Calculated properties

Within r²SCAN+D3(BJ)-ATM, tetragonal strontium cadmium tin phosphide (SrCdSn$_2$P$_4$) (I-4, No. 82) is found to have a conventional cell volume (Z = 2) of 439.4 Å³.

Within r2SCAN, rhombohedral Al$_2$Sr$_2$Ge$_2$Te (R-3m, No. 166) is found to have a volume of the unit cell (hexagonal axes, Z = 3) of 564.1 Å³.

CuS2O7 (P-1) was studied in r2SCAN, where its volume of the unit cell equals 273.2 Å³, its number of formula units Z equals 2 and its volume per atom equals 13.66 Å³.

Within PET-OMat-S (machine-learned potential), tetragonal CoCsC$_4$O$_4$ (I-4, No. 82) is found to have a cell volume of 393.5 Å³, a number of atoms in the cell of 20 and a volume per atom of 19.68 Å³.

alpha-molybdenum trioxide was studied in rev-vdW-DF2, where its unit-cell volume (16 atoms) equals 204.3 Å³.

Within r2SCAN, trigonal intermetallic Ni$_2$In$_3$ (P-3m1, No. 164) is found to have a conventional cell volume of 88.01 Å³ and a number of formula units Z of 1.

monoclinic In$_6$N$_5$Sb (Cm, No. 8) was studied in PET-MAD-S 1.6 (machine-learned potential), where its conventional cell volume equals 431.7 Å³, its number of atoms in the cell equals 24 and its volume per atom equals 17.99 Å³.

orthorhombic cesium vanadium fluoride (CsV$_2$F$_6$) (Imma, No. 74) was studied in r²SCAN+U, where its volume of the unit cell equals 578.5 Å³ and its number of atoms in the cell equals 36.